Compound	Space group	System	Method	Remark	E$_{vac}$ − E$_{VBM}$ [eV]
Sb$_{3}$Te$_{2}$S	P$\bar{3}$m1, trigonal	(0001)-oriented surface	r²SCAN+rVV10	-	4.55
SnK$_{2}$Br$_{4}$	C2/m, monoclinic	(100)-oriented surface, film thickness 12.4 Å	N12	-	6.11
LiPN$_{2}$	I$\bar{4}$2d, tetragonal	(001)-oriented surface, terminated by a half-occupied layer of N, with LiP beneath, from the bulk band edges	hybrid DFT (HSE06)	-	7.27
VBaOF$_{4}$	Fdd2, orthorhombic	(100)-oriented surface, terminated by OF (out of OF$_{3}$), with 2 F (out of OF$_{3}$) and Ba$_{2}$V$_{2}$F$_{2}$ beneath, from the bulk band edges	hybrid DFT (HSE06)	-	7.46
InAuZr	F$\bar{4}$3m, cubic	(100)-oriented surface, terminated by a half-occupied layer of Au, with ZrIn beneath, from the bulk band edges	hybrid DFT (HSE06)	-	4.67
Sn$_{7}$GeO$_{16}$	Immm, orthorhombic	(110)-oriented surface, terminated by 4 O, with 4 Sn beneath, from the bulk band edges	hybrid DFT (HSE06)	-	9.29
Ga$_{3}$InSe$_{4}$	-	sheet	DFT (PBEsol)	doubtful	5.93
NaSiSe$_{2}$	P2/c, monoclinic	(100)-oriented surface	DFT (r2SCAN)	-	4.26